With hybrid DFT (HSE06), we obtain for Cu₅AuGe (Cmmm) a calculated VBM–CBM gap of 0.00 eV.
With PET-OMat-S (machine-learned potential), we obtain for BaSrIr₂Rh₄In₈ (P2/m) a mean atomic volume of 22.6 Å³ per atom.
Calculations on La₂NiCd₄Ge₂ (I4/mmm) (with the lattice vectors of La₂NiAl₄Ge₂) with DFT (r2SCAN) yield a DOS within ~0.2 eV of EF of 0.414 states/eV per atom.
Calculations on CaLa₄Te₅ (I4/mmm) with r2SCAN+SOC yield a DOS within ~0.4 eV of EF of 0.593 states/eV per atom.
With HSE06 + SOC, we obtain for holes in the valence band of Ba₂Ag₂AsP (P-6m2) a peak τ-scaled power factor σS²/τ at 300 K under the constraint abs(S) ≥ 100 μV K⁻¹ of 4.3 ×10¹⁰ W/(m K² s).
Calculations on Ag₈Zn₂Ga (C2/m) with DFT (r2SCAN) yield a modulus of elasticity in shear of 26 GPa and a Young's modulus of 71 GPa.
Calculations on MnRu₂ (Cm) with DFT (r2SCAN) yield a ρλ along the worst axis of 20.7 ×10⁻¹⁶ Ω m².
Calculations on SrLaGaS₄ (P2₁/m) with r2SCAN+rVV10 yield a La quadrupolar coupling magnitude of 54.4 MHz, a highest-frequency La NQR line of 10.7 MHz, an electric field gradient (EFG) Vzz at gallium nuclei of -1.82 ×10²¹ V/m², a η of the EFG at Ga of 0.13, a Ga quadrupolar coupling magnitude of 7.51 MHz and a highest-frequency Ga NQR line of 3.77 MHz.
Calculations on VPdAu (Pmmm) with PET-OMat-S (machine-learned potential) yield a mean atomic volume of 15.3 Å³ per atom.
With r2SCAN+rVV10, we obtain for Y₇NBr₁₂ (R-3) a free-carrier plasma frequency of 1.00 eV, a square root of the mean-square Fermi velocity of 1.80 ×10⁵ m/s, a ρ0λ product of 102 ×10⁻¹⁶ Ω m², a plasma frequency along the direction where it is lowest of 0.65 eV, a largest principal value of ωp of 1.47 eV and a ρλ product along the best axis of 55.9 ×10⁻¹⁶ Ω m².
Calculations on HfO₂-MgO-Lu₂O₃ glass (molar ratio 57.6:29.4:13) with r2SCAN+rVV10 (remark: a learned potential made the glass) yield a volumetric mass density of 8.269 g/cc, a Young's modulus of 139.276 GPa, a cation coordination number (mean) of 5.903, an average bond length d_avg of 2.119 Å and a formation energy per atom of -3.572 eV/atom.
Calculations on Pb₂(HF₂)F₃ (Cmcm) with r2SCAN+rVV10 yield a m*h,a of 1.3 m_e, an effective hole mass along the crystallographic c axis of 1.7 m_e and a mh* (∥ b) of 4.3 m_e.
Calculations on InGa₂Al₃As₆ (P3m1) (+1.5% isotropic strain within the (0001) plane) with DD-r2SCANH yield a calculated VBM–CBM gap of 1.31 eV.
With r2SCAN+rVV10, we obtain for Ag(AsF₆)₂ (P-1) an Ag 4d PDOS per atom integrated over occupied states of 9.3, an occupied Ag 4d band centre relative to the VBM of -1.89 eV, an As 4s PDOS per atom integrated over occupied states of 0.6, an occupied As 4s band centre relative to the VBM of -9.20 eV, an As 4p PDOS per atom integrated over occupied states of 0.9 and an occupied As 4p band centre relative to the VBM of -5.36 eV.
Calculations on the point defect v_S⁰ in WMoS₄ (Pmma) with HSE06+D3 yield a change in total supercell magnetisation on introducing a vacancy of 0.00 μB.
With DFT (r2SCAN), we obtain for Ti2MnIr2ZnAl2 (P-4m2) an average Bader volume of Ti of 9.1 Å^3, an average Bader volume of Mn of 14.0 Å^3, an average Bader volume of Ir of 26.4 Å^3, an average Bader volume of Zn of 14.1 Å^3 and an average Bader volume of Al of 5.8 Å^3.